First-principles data

BaIn2Te4 in I422 was studied in r2SCAN+rVV10 and r2SCAN (remark: signs depend on the cell's orientation), where its piezoelectric coefficient e14 equals 0.12 C/m2. Within r²SCAN, Pb3ZrTi2O9 in Cm (remark: signs depend on the cell's orientation) is found to have a piezoelectric coefficient e31 of -3.67 C/m2, a piezoelectric coefficient e32 of -1.44 C/m2, a piezoelectric coefficient e33 of 3.26 C/m2 and a piezoelectric coefficient e35 of -6.25 C/m2. Within r²SCAN, ullmannite-type IrSbSe (remark: signs depend on the cell's orientation) is found to have a piezoelectric coefficient e14 of -0.09 C/m2. Within r²SCAN, KCu2VSe4 in Ama2 (remark: signs depend on the cell's orientation) is found to have a piezoelectric coefficient e15 of 0.61 C/m2, a piezoelectric coefficient e24 of 0.08 C/m2, a piezoelectric coefficient e31 of 0.07 C/m2, a piezoelectric coefficient e32 of 0.04 C/m2 and a piezoelectric coefficient e33 of 0.15 C/m2. SrAg2GeSe2S2 in C2 was studied in r²SCAN (remark: signs depend on the cell's orientation), where its piezoelectric coefficient e34 equals -0.29 C/m2 and its piezoelectric coefficient e36 equals 0.26 C/m2. Within r²SCAN, CaZn7O8 in P3m1 (remark: signs depend on the cell's orientation) is found to have a piezoelectric coefficient e15 of -0.49 C/m2, a piezoelectric coefficient e22 of -0.07 C/m2, a piezoelectric coefficient e31 of -0.57 C/m2 and a piezoelectric coefficient e33 of 1.35 C/m2. Within r²SCAN, TiRuAl2 in F-43m (remark: signs depend on the cell's orientation) is found to have a piezoelectric coefficient e14 of -0.33 C/m2. Within r²SCAN, MoSBr in F-43m (remark: signs depend on the cell's orientation) is found to have a piezoelectric coefficient e14 of -0.16 C/m2. AgC12N2H8Cl in C2 was studied in r2SCAN+rVV10 and r2SCAN (remark: signs depend on the cell's orientation), where its piezoelectric coefficient e34 equals 0.09 C/m2 and its piezoelectric coefficient e36 equals -0.04 C/m2. Within r2SCAN+rVV10 and r2SCAN, Cd2ZnTe3 in Cc (remark: signs depend on the cell's orientation) is found to have a piezoelectric coefficient e31 of -0.04 C/m2, a piezoelectric coefficient e32 of -0.02 C/m2, a piezoelectric coefficient e33 of 0.07 C/m2 and a piezoelectric coefficient e35 of 0.00 C/m2. orthorhombic lithium indium selenide was studied in r2SCAN+rVV10 and r2SCAN (remark: signs depend on the cell's orientation), where its piezoelectric coefficient e15 equals -0.14 C/m2, its piezoelectric coefficient e24 equals -0.11 C/m2, its piezoelectric coefficient e31 equals -0.13 C/m2, its piezoelectric coefficient e32 equals -0.16 C/m2 and its piezoelectric coefficient e33 equals 0.26 C/m2. Within r2SCAN+rVV10 and r2SCAN, AgInGeSe4 in I-4 (remark: signs depend on the cell's orientation) is found to have a piezoelectric coefficient e14 of -0.17 C/m2, a piezoelectric coefficient e15 of -0.03 C/m2, a piezoelectric coefficient e31 of 0.11 C/m2 and a piezoelectric coefficient e36 of -0.24 C/m2. CaNb2F12 in C2 was studied in r2SCAN+rVV10 and r2SCAN (remark: signs depend on the cell's orientation), where its piezoelectric coefficient e14 equals 0.06 C/m2, its piezoelectric coefficient e16 equals 0.05 C/m2, its piezoelectric coefficient e21 equals 0.06 C/m2, its piezoelectric coefficient e22 equals -0.06 C/m2, its piezoelectric coefficient e23 equals -0.01 C/m2 and its piezoelectric coefficient e25 equals -0.10 C/m2.